compound & symmetry & case & functional & remark & result & experiment \\
\hline
MnCoRh2 & P4/mmm & - & r2SCAN meta-GGA & - & net spin moment 2.0 Bohr magnetons per atom & - \\
beta-silicon nitride & #176 & substitutional oxygen on the nitrogen site complexed with substitutional oxygen on the nitrogen site & r2SCAN meta-GGA & the host may rearrange around O_N(-1) & complex binding energy (isolated defects minus complex) for (O_N–O_N)^{0} from O_N^{1-} + O_N^{1+} 1.18 eV & - \\
monoclinic Sc3PSe2 & #12 & - & r2SCAN meta-GGA & - & Im ε_inter at ħω = 3 eV 5.5; Im ε_inter at ħω = 5 eV 8.9 & - \\
orthorhombic BaSr2O3 & #71 & n-type carriers & r²SCAN + SOC & - & thermoelectric power at 900 K and a carrier density of 1e+18 cm⁻³ -657 μV/K; thermoelectric power at 900 K and a carrier density of 1e+19 cm⁻³ -459 μV/K; thermoelectric power at 900 K and a carrier density of 1e+20 cm⁻³ -266 μV/K; thermoelectric power at 900 K and a carrier density of 1e+21 cm⁻³ -98 μV/K & - \\
tetragonal ScPd6Al & #123 & - & r2SCAN meta-GGA & - & K0 170 GPa & - \\
monoclinic KHfS2F & #11 & substitutional niobium on the hafnium site & r²SCAN with HSE06 band edges & - & no. of unpaired e⁻ (charge +1) 0.00; no. of unpaired e⁻ (charge 0) 1; no. of unpaired e⁻ (charge -1) 2 & - \\
monoclinic Li4MnSi2S7 & #9 & - & r2SCAN meta-GGA & - & me* at 9° from a 16 m0; me* (9° from c*) 31 m0 & - \\
cubic Cu7Au & #225 & - & r2SCAN meta-GGA & - & average volume per atom 12 Å³ per atom & - \\
monoclinic C16H14N4O6 & #14 & substitutional fluorine on the oxygen site, site 4e at 0.17 0.14 0.02 & HSE06 hybrid DFT & - & charge-state transition level (1+/1-) referenced to the VBM 1.58 eV; charge-state transition level (1+/1-) under the CBM 1.04 eV & - \\
orthorhombic HfTi2Sn & #63 & - & r2SCAN meta-GGA & - & n(Sn 5p) per atom summed over filled states 3.2; occupied Sn 5p band center relative to the Fermi level -2.84 eV & - \\
orthorhombic copper indium sulfide & #33 & - & r²SCAN shifted to the HSE06 gap & - & refractive index along the a axis at 589 nm 2.76; refractive index at 589 nm for light polarized along b 2.79; c-axis refractive index at 589 nm 2.86 & CuInS2 (I-42d): refractive index = 2.7907 (at 900 nm, in the basal plane), refractive index = 2.7713 (at 900 nm, along c) \\
tetragonal La3Cu2Zn & #123 & - & r2SCAN meta-GGA & - & maximum ρλ over the transport axes 15.9 ×10⁻¹⁶ Ω m² & - \\
tetragonal Al2CS & #122 & substitutional fluorine on the sulfur site, in the growth that favours it most & r²SCAN with HSE06 band edges & - & formation energy (charge +1, Fermi level at VBM) -0.30 eV; formation energy (charge 0, Fermi level at VBM) 2.18 eV; formation energy (charge -1, Fermi level at VBM) 5.16 eV & - \\
tetragonal Rb2AgLuF6 & #87 & - & r2SCAN meta-GGA & - & electric field gradient (EFG) Vzz at rubidium nuclei -3.65 ×10²¹ V/m²; quadrupole asymmetry parameter for rubidium 0.00; Rb quadrupolar coupling constant CQ (absolute value) 11.8 MHz; maximum rubidium nuclear quadrupole resonance (NQR) frequency 5.88 MHz; electric field gradient (EFG) Vzz at silver nuclei 1.27 ×10²¹ V/m²; quadrupole asymmetry parameter for silver 0.00 & - \\
orthorhombic ordered Hf0.5Zr0.5C & #59 & - & r2SCAN meta-GGA & - & electron-phonon coupling parameter 0.194; mean free path le of conduction electrons at room temperature 21.87 nm & - \\
cubic RhIrGaAl & #216 & - & r2SCAN meta-GGA & - & formation enthalpy -0.8 eV atom⁻¹ & - \\
CaNi2Al9 & P6/mmm & - & r2SCAN meta-GGA & - & Im ε_inter at ħω = 0.5 eV 65; Im ε_inter at ħω = 0.75 eV 34; Im ε_inter at ħω = 1 eV 27; Im ε_inter at ħω = 1.25 eV 30; Im ε_inter at ħω = 1.5 eV 32; Im ε_inter at ħω = 2 eV 42 & - \\
monoclinic BaCoGe & #12 & - & r2SCAN meta-GGA & - & Ba 5d projected DOS at the Fermi level (states/eV per Ba atom) 0.19; Co 3d projected DOS at the Fermi level (states/eV per Co atom) 0.57; Ge 4s projected DOS at the Fermi level (states/eV per Ge atom) 0.014; Ge 4p projected DOS at the Fermi level (states/eV per Ge atom) 0.23 & - \\
tetragonal TiNi5Zn2 & #139 & - & r2SCAN meta-GGA & - & absorption cross section per unit volume of a small sphere in water from 400 to 700 nm 11 μm²/μm³; absorption cross section per unit volume of a small sphere in water from 700 to 1350 nm 3.1 μm²/μm³ & - \\
SbAs3Te6 & P21/m & - & HSE06 hybrid DFT & - & calculated band gap Eg 0.7 eV & - \\
rhombohedral Ba2LaSbO6 & #148 & - & r2SCAN meta-GGA & - & Δa/a (%) per 1% ΔV/V 0.29; percent change in lattice parameter c per 1% change in volume 0.41 & - \\
Si(100)/YScO3(100) heterojunction, coincidence cell 3 & - & - & r²SCAN+rVV10 with HSE06 band edges & - & VBO (Si relative to YScO3) 3.75 eV; CBO (Si relative to YScO3) -1.43 eV & - \\
Ag2P2O7 & C2/m & +2.25% shear strain between [001] and [010] & HSE06 hybrid DFT & - & calculated band gap Eg 0.5 eV & - \\
tetragonal Ti8ON4 (101) surface & #115 & 2 Ti termination above Ti2N & r2SCAN meta-GGA & - & work function 3.1 eV & - \\